First-principles data

orthorhombic SrNi2Cu3 (space group #63) by DFT-r2SCAN => distance to the convex hull 27 meV atom⁻¹, cohesive energy (E_coh) 3.81 eV per atom, N(E_F) 0.69 per eV per atom, unenhanced Sommerfeld coefficient γ 9.78 mJ/(mol K²), ρ_calc 6.97 g cm⁻³
orthorhombic CaYAg4 (space group #65) by DFT-r2SCAN => distance to the convex hull 41 meV atom⁻¹, cohesive energy (E_coh) 3.20 eV per atom, N(E_F) 0.49 per eV per atom, unenhanced Sommerfeld coefficient γ 6.90 mJ/(mol K²), ρ_calc 7.24 g cm⁻³
tetragonal AuZnIn4 (space group #123) by DFT-r2SCAN => distance to the convex hull 0.0 meV atom⁻¹, cohesive energy (E_coh) 2.58 eV per atom, N(E_F) 0.36 per eV per atom, unenhanced Sommerfeld coefficient γ 5.04 mJ/(mol K²), ρ_calc 8.51 g cm⁻³, ΔH_f (incl. SOC) -0.173 eV per atom
orthorhombic CrFeRu2 (space group #38) by DFT-r2SCAN => distance to the convex hull 166 meV atom⁻¹, cohesive energy (E_coh) 5.02 eV per atom, N(E_F) 0.94 per eV per atom, unenhanced Sommerfeld coefficient γ 8.84 mJ/(mol K²), ρ_calc 9.95 g cm⁻³
hexagonal Pd2Zn3In (space group #191) by DFT-r2SCAN => distance to the convex hull 100 meV atom⁻¹, cohesive energy (E_coh) 2.87 eV per atom, N(E_F) 0.36 per eV per atom, unenhanced Sommerfeld coefficient γ 5.10 mJ/(mol K²), ρ_calc 8.98 g cm⁻³
orthorhombic Y5GaBi2 (space group #62) by r2SCAN+rVV10 => distance to the convex hull 0.0 meV atom⁻¹, cohesive energy (E_coh) 4.56 eV per atom, N(E_F) 0.43 per eV per atom, unenhanced Sommerfeld coefficient γ 8.08 mJ/(mol K²), ρ_calc 6.86 g cm⁻³, ΔH_f (incl. SOC) -0.815 eV per atom
monoclinic ScCu2Si3 (space group #12) by DFT-r2SCAN => distance to the convex hull 89 meV atom⁻¹, cohesive energy (E_coh) 4.65 eV per atom, N(E_F) 0.22 per eV per atom, unenhanced Sommerfeld coefficient γ 3.12 mJ/(mol K²), ρ_calc 4.77 g cm⁻³
MgGaAl (space group F-43m) by DFT-r2SCAN => distance to the convex hull 15 meV atom⁻¹, cohesive energy (E_coh) 2.82 eV per atom, N(E_F) 0.18 per eV per atom, unenhanced Sommerfeld coefficient γ 1.29 mJ/(mol K²), ρ_calc 3.39 g cm⁻³
SmAg2In (space group Fm-3m) by DFT-r2SCAN => distance to the convex hull 0.0 meV atom⁻¹, N(E_F) 0.32 per eV per atom, unenhanced Sommerfeld coefficient γ 3.04 mJ/(mol K²), ρ_calc 9.22 g cm⁻³
YCu6Ga6 (space group Immm) by DFT-r2SCAN => distance to the convex hull 0.0 meV atom⁻¹, cohesive energy (E_coh) 3.73 eV per atom, N(E_F) 0.22 per eV per atom, unenhanced Sommerfeld coefficient γ 6.6 mJ/(mol K²), ρ_calc 7.94 g cm⁻³
hexagonal Nb4InSnC2 (space group #187) by DFT-r2SCAN => distance to the convex hull 6 meV atom⁻¹, cohesive energy (E_coh) 6.33 eV per atom, N(E_F) 0.45 per eV per atom, unenhanced Sommerfeld coefficient γ 8.56 mJ/(mol K²), ρ_calc 8.24 g cm⁻³, ΔH_f (incl. SOC) -0.501 eV per atom
tetragonal MnFeRu2 (space group #123) by DFT-r2SCAN => distance to the convex hull 39 meV atom⁻¹, cohesive energy (E_coh) 5.14 eV per atom, N(E_F) 0.71 per eV per atom, unenhanced Sommerfeld coefficient γ 6.72 mJ/(mol K²), ρ_calc 9.83 g cm⁻³
orthorhombic Ti5Sb3 (space group #62) by DFT-r2SCAN => distance to the convex hull 0.0 meV atom⁻¹, cohesive energy (E_coh) 4.44 eV per atom, N(E_F) 0.70 per eV per atom, unenhanced Sommerfeld coefficient γ 13.28 mJ/(mol K²), ρ_calc 6.56 g cm⁻³, ΔH_f (incl. SOC) -0.561 eV per atom
tetragonal RhAu2Zn (space group #123) by DFT-r2SCAN => distance to the convex hull 74 meV atom⁻¹, cohesive energy (E_coh) 3.59 eV per atom, N(E_F) 0.51 per eV per atom, unenhanced Sommerfeld coefficient γ 4.80 mJ/(mol K²), ρ_calc 15.02 g cm⁻³, ΔH_f (incl. SOC) -0.163 eV per atom
RhPt5Zn6 (space group P2/m) by DFT-r2SCAN => distance to the convex hull 14 meV atom⁻¹, cohesive energy (E_coh) 4.16 eV per atom, N(E_F) 0.24 per eV per atom, unenhanced Sommerfeld coefficient γ 7.0 mJ/(mol K²), ρ_calc 14.55 g cm⁻³, ΔH_f (incl. SOC) -0.572 eV per atom
monoclinic Mg5In2Sn4 (space group #10) by DFT-r2SCAN => distance to the convex hull 169 meV atom⁻¹, cohesive energy (E_coh) 2.41 eV per atom, N(E_F) 0.41 per eV per atom, unenhanced Sommerfeld coefficient γ 10.6 mJ/(mol K²), ρ_calc 4.98 g cm⁻³, ΔH_f (incl. SOC) -0.008 eV per atom
Ba6InAl (space group I4/mmm) by DFT-r2SCAN => distance to the convex hull 60 meV atom⁻¹, cohesive energy (E_coh) 2.46 eV per atom, N(E_F) 0.70 per eV per atom, unenhanced Sommerfeld coefficient γ 13.28 mJ/(mol K²), ρ_calc 3.84 g cm⁻³
Ir2CrSi (space group I4/mmm) by DFT-r2SCAN => distance to the convex hull 47 meV atom⁻¹, cohesive energy (E_coh) 6.09 eV per atom, N(E_F) 0.27 per eV per atom, unenhanced Sommerfeld coefficient γ 2.52 mJ/(mol K²), ρ_calc 14.53 g cm⁻³, ΔH_f (incl. SOC) -0.469 eV per atom
monoclinic La2RuAgZn (space group #11) by DFT-r2SCAN => distance to the convex hull 46 meV atom⁻¹, cohesive energy (E_coh) 4.01 eV per atom, N(E_F) 0.68 per eV per atom, unenhanced Sommerfeld coefficient γ 8.05 mJ/(mol K²), ρ_calc 7.55 g cm⁻³
tetragonal RuTaO4 (space group #109) by DFT-r2SCAN => distance to the convex hull 33 meV atom⁻¹, cohesive energy (E_coh) 6.49 eV per atom, N(E_F) 0.08 per eV per atom, unenhanced Sommerfeld coefficient γ 1.20 mJ/(mol K²), ρ_calc 8.54 g cm⁻³, ΔH_f (incl. SOC) -2.216 eV per atom
rhombohedral La8P3OS4 (space group #166) by r2SCAN+rVV10 => distance to the convex hull 65 meV atom⁻¹, cohesive energy (E_coh) 6.01 eV per atom, N(E_F) 0.37 per eV per atom, unenhanced Sommerfeld coefficient γ 14.1 mJ/(mol K²), ρ_calc 5.57 g cm⁻³
rhombohedral Mg5Nb3N8 (space group #166) by DFT-r2SCAN => distance to the convex hull 43 meV atom⁻¹, cohesive energy (E_coh) 5.35 eV per atom, N(E_F) 0.18 per eV per atom, unenhanced Sommerfeld coefficient γ 6.6 mJ/(mol K²), ρ_calc 5.12 g cm⁻³
cubic Laves phase TbMn2 by DFT-r2SCAN => distance to the convex hull 0.0 meV atom⁻¹, N(E_F) 0.71 per eV per atom, unenhanced Sommerfeld coefficient γ 5.01 mJ/(mol K²), ρ_calc 7.39 g cm⁻³, net non-4f magnetic moment 0.00 μB per formula unit
cubic ZrCrNi4 (space group #216) by DFT-r2SCAN => distance to the convex hull 13 meV atom⁻¹, cohesive energy (E_coh) 4.92 eV per atom, N(E_F) 0.67 per eV per atom, unenhanced Sommerfeld coefficient γ 9.48 mJ/(mol K²), ρ_calc 8.15 g cm⁻³
triclinic Pd2Cu2Au5 (space group #2) by DFT-r2SCAN => distance to the convex hull 23 meV atom⁻¹, cohesive energy (E_coh) 3.76 eV per atom, N(E_F) 0.28 per eV per atom, unenhanced Sommerfeld coefficient γ 6.03 mJ/(mol K²), ρ_calc 15.56 g cm⁻³, ΔH_f (incl. SOC) -0.092 eV per atom
L10 VIr (space group #123) by DFT-r2SCAN => distance to the convex hull 42 meV atom⁻¹, cohesive energy (E_coh) 6.46 eV per atom, N(E_F) 0.78 per eV per atom, unenhanced Sommerfeld coefficient γ 3.70 mJ/(mol K²), ρ_calc 14.71 g cm⁻³, ΔH_f (incl. SOC) -0.563 eV per atom
tetragonal Ti2Si2AsSe (space group #99) by DFT-r2SCAN => distance to the convex hull 43 meV atom⁻¹, cohesive energy (E_coh) 4.80 eV per atom, N(E_F) 0.34 per eV per atom, unenhanced Sommerfeld coefficient γ 4.80 mJ/(mol K²), ρ_calc 5.32 g cm⁻³
trigonal Y3Cu2Zn (space group #164) by DFT-r2SCAN => distance to the convex hull 19 meV atom⁻¹, cohesive energy (E_coh) 3.87 eV per atom, N(E_F) 0.59 per eV per atom, unenhanced Sommerfeld coefficient γ 8.40 mJ/(mol K²), ρ_calc 5.95 g cm⁻³
monoclinic Ag3SeS (space group #12) by DFT-r2SCAN => distance to the convex hull 90 meV atom⁻¹, cohesive energy (E_coh) 2.85 eV per atom, N(E_F) 0.33 per eV per atom, unenhanced Sommerfeld coefficient γ 3.95 mJ/(mol K²), ρ_calc 6.63 g cm⁻³
tetragonal Mg2MnPd9 (space group #123) by DFT-r2SCAN => distance to the convex hull 7 meV atom⁻¹, cohesive energy (E_coh) 4.06 eV per atom, N(E_F) 0.93 per eV per atom, unenhanced Sommerfeld coefficient γ 26.3 mJ/(mol K²), ρ_calc 9.75 g cm⁻³
ScNb2C3 (space group Pnma) by DFT-r2SCAN => distance to the convex hull 0.0 meV atom⁻¹, cohesive energy (E_coh) 7.36 eV per atom, N(E_F) 0.24 per eV per atom, unenhanced Sommerfeld coefficient γ 3.36 mJ/(mol K²), ρ_calc 6.42 g cm⁻³
cubic MgZnSn (space group #216) by DFT-r2SCAN => distance to the convex hull 23 meV atom⁻¹, cohesive energy (E_coh) 2.27 eV per atom, N(E_F) 0.19 per eV per atom, unenhanced Sommerfeld coefficient γ 1.35 mJ/(mol K²), ρ_calc 5.34 g cm⁻³, ΔH_f (incl. SOC) -0.124 eV per atom